DFT results

formula  space group  functional  result
CsNpV2O8  C2/m  DFT (r2SCAN)  site moments (Np) 1.77 μB
NpRb<sub>3</sub>Br<sub>6</sub>  P2<sub>1</sub>/c  r2SCAN+U  site moments (Np) 3.78 μB
PuPa<sub>2</sub>K<sub>2</sub>Te<sub>6</sub>  C2/m  r2SCAN+rVV10  site moments (Pa) 1.21 μB; site moments (Pu) 5.26 μB
PuSrCs<sub>2</sub>Cl<sub>6</sub>  Pmmn  r2SCAN+U  site moments (Pu) 5.46 μB
Co<sub>23</sub>B<sub>6</sub>  Fm-3m  DFT (r2SCAN)  site moments (B) -0.11 μB
cerium monosilicide  Pnma  DFT (r2SCAN)  site moments (Ce) 1.09 μB
HgNaRb<sub>2</sub>F<sub>6</sub>  I4/m  DFT (r2SCAN)  site moments (Hg) 0.34 μB
CePbTlCl<sub>6</sub>  P-31c  r2SCAN+U  site moments (Ce) 0.99 μB
WNb<sub>3</sub>Se<sub>8</sub>  Cm  r2SCAN+rVV10  site moments (W) -0.14 μB
TiTa2Se4  C2/m  DFT (r2SCAN)  site moments (Ti) 1.04 μB
C28H34CuN4O6  P-1  r2SCAN+rVV10  site moments (Cu) 0.66 μB
V<sub>2</sub>CrTe<sub>6</sub>  C2/m  r2SCAN+rVV10  site moments (Cr) 2.98 μB; site moments (V) 1.53 μB
PdCs<sub>5</sub>As<sub>2</sub>  P6<sub>3</sub>/mmc  r2SCAN+rVV10  site moments (Pd) 0.27 μB; site moments (As) 0.12 μB
YFe4Al8  I4/mmm  DFT (r2SCAN)  site moments (Y) -0.11 μB; site moments (Fe) 2.01 μB
Co<sub>7</sub>V  P-6m2  DFT (r2SCAN)  site moments (V) -1.57 μB
AcMoP<sub>2</sub>O<sub>8</sub>  P-3  r2SCAN+U  site moments (Mo) 1.78 μB
MnTl<sub>2</sub>RbI<sub>6</sub>  P1  r2SCAN+U+rVV10  site moments (Mn) 4.54 μB
RuCoFe<sub>2</sub>Sb<sub>8</sub>  P2/m  DFT (r2SCAN)  site moments (Co) 0.76 μB
PuTl<sub>2</sub>RbBr<sub>6</sub>  P2<sub>1</sub>/c  r2SCAN+U  site moments (Pu) 4.81 μB
Zn<sub>2</sub>GdCeAs<sub>2</sub>O<sub>2</sub>  P4mm  DFT (r2SCAN)  site moments (Ce) -0.91 μB; site moments (Gd) 6.85 μB
V<sub>2</sub>TlCl<sub>6</sub>  C2/m  r2SCAN+U+rVV10  site moments (V) 2.16 μB
PuFeK<sub>2</sub>O<sub>6</sub>  Fm-3m  r2SCAN+U  site moments (Fe) 3.92 μB; site moments (Pu) 1.47 μB
Fe<sub>5</sub>SiC  Cmc2<sub>1</sub>  DFT (r2SCAN)  site moments (Si) -0.10 μB
KNpF6  P-31c  DFT (r2SCAN)  site moments (Np) 1.77 μB
Cu<sub>3</sub>AgF<sub>9</sub>  P2<sub>1</sub>/m  DFT (r2SCAN)  site moments (Ag) 0.12 μB
Ba4As2P  I-42d  r2SCAN+rVV10  site moments (As) 0.14 μB; site moments (P) 0.12 μB
HfTi2ZnN  P4/mmm  DFT (r2SCAN)  site moments (Hf) 0.04 μB; site moments (Ti) 0.25 μB
Fe3Co  P4/mmm  DFT (r2SCAN)  site moments (Co) 1.92 μB
ScY<sub>2</sub>Sb<sub>2</sub>  P4/mbm  r2SCAN+rVV10  site moments (Y) 0.13 μB; site moments (Sc) 0.23 μB; site moments (Sb) -0.03 μB
PtPd<sub>14</sub>Ni  Amm2  DFT (r2SCAN)  site moments (Ni) 1.28 μB; site moments (Pt) 0.51 μB
Zn<sub>4</sub>RhNi<sub>15</sub>  P4/mmm  DFT (r2SCAN)  site moments (Rh) 0.80 μB
GaFe<sub>5</sub>Nb<sub>2</sub>B<sub>2</sub>  P4/mbm  DFT (r2SCAN)  site moments (Nb) -0.04 μB